Compound & Symmetry & Case & Theory & Remark & Result \\
\hline
alpha-quartz GeO$_{2}$ & #152 & nitrogen–yttrium defect pair (N$_\text{O}$–Y$_\text{Ge}$) & PBE0 & N_O–Y_Ge can rearrange into a lower defect; the host may rearrange around N_O–Y_Ge(+1) & transition level above valence band (+1/0) 3.40 eV \\
InGeSe & #166 & substitutional arsenic impurity at the selenium site & DFT-HSE06 & - & transition level above valence band (0/-1) 0.02 eV; transition level below conduction band (0/-1) 0.72 eV \\
sapphire (Al$_{2}$O$_{3}$) & - & substitutional rhodium impurity at the aluminum site & r2SCAN with HSE06 band edges & further charges may be stable & transition level above valence band (+3/+2) 0.23 eV; transition level below conduction band (+3/+2) 7.86 eV; transition level above valence band (+2/+1) 0.85 eV; transition level below conduction band (+2/+1) 7.25 eV; transition level above valence band (+1/0) 1.95 eV; transition level below conduction band (+1/0) 6.15 eV \\
CuP10 & P-1 & Si on P's site, site 2i at 0.5 0.63 0.25 & r2SCAN+rVV10 with HSE06 band edges & - & transition level above valence band (0/-1) 0.43 eV; transition level below conduction band (0/-1) 1.24 eV \\
beta-Ga2O3 & C2/m & S on O's site next to interstitial O & DFT-HSE06 & S_O–O_i(+2) has rearranged away from the named sites & transition level above valence band (+2/0) 2.22 eV; transition level below conduction band (+2/0) 1.96 eV \\
Cu2CdSiS4 & Pmn21 & S vacancy, site 4b at 0.22 0.84 0.87 & DD-RSH-CAM & - & transition level above valence band (+2/0) 0.67 eV; transition level below conduction band (+2/0) 2.33 eV; transition level above valence band (0/-1) 2.50 eV; transition level below conduction band (0/-1) 0.50 eV; transition level above valence band (-1/-2) 2.73 eV; transition level below conduction band (-1/-2) 0.27 eV \\
Zn$_{3}$O(SO$_{4}$)$_{2}$ & #11 & substitutional carbon impurity at the oxygen site, at (0.63, 0.25, 0.26) on a 2e lattice site & r2SCAN with HSE06 band edges & - & transition level above valence band (-1/-2) 4.24 eV; transition level below conduction band (-1/-2) 1.38 eV \\
CuBeGaSe$_{3}$ & #8 & hydrogen interstitial & r2SCAN with HSE06 band edges & - & transition level above valence band (+1/-1) 0.64 eV; transition level below conduction band (+1/-1) 1.15 eV \\